Calculated properties

formula, symmetry, functional, remark, result
C2F4, P21/c, vdW-DF3-opt1, -, unit cell volume (12 atoms) 143.7 Å³
Y3InN, Pm-3m, PBEsol, doubtful: two programs disagree under PBEsol, unit cell volume (5 atoms) 107.8 Å³
LiIn2AsS2, I-4m2, LDA, -, conventional cell volume 283.3 Å³; number of atoms in the cell 12
ZnSn4, I4/mmm, r2SCAN, -, conventional cell volume 265.2 Å³; number of atoms in the cell 10; volume per atom 26.52 Å³
GeSe3S, P31, r²SCAN+rVV10, -, volume of the conventional unit cell (Z = 3) 422.9 Å³
Ca3SnCl2, Immm, r²SCAN+rVV10, -, cell volume (Z = 2) 340.0 Å³
ZrTa2CoB6, Amm2, r2SCAN, -, unit-cell volume (Z = 2) 194.4 Å³; volume per atom 9.720 Å³
Hf2SnSe6, R-3, rev-vdW-DF2, -, "cell volume (hexagonal axes, 27 atoms) 691.7 Å³"
Sc3InO6, Pc, SevenNet-0+D3(BJ) (machine-learned potential), -, cell volume V 232.6 Å³; number of formula units Z 2; volume per atom 11.63 Å³
HfSnTe4, C2/m, rev-vdW-DF2, -, unit cell volume 385.8 Å³; number of formula units Z 2
K4Pt2B, I4/mmm, r2SCAN, -, unit cell volume (Z = 2) 584.2 Å³; volume per atom 41.73 Å³
KLaTe2, R-3m, MACE-MPA-0 (machine-learned potential), -, cell volume (hexagonal axes) 480.9 Å³; number of atoms in the cell 12
Ag4Li3Zn, Im-3m, AM05, -, volume of the unit cell (Z = 2) 237.3 Å³
Ge2Si, Imm2, PET-OMat-S (machine-learned potential), -, cell volume 270.5 Å³; number of atoms in the cell 12
CrFe3, Cmmm, r2SCAN, -, conventional cell volume 92.08 Å³; number of formula units Z 2; volume per atom 11.51 Å³
TaNbP2, Imm2, PET-MAD-S 1.6 (machine-learned potential), -, cell volume 126.8 Å³; number of formula units Z 2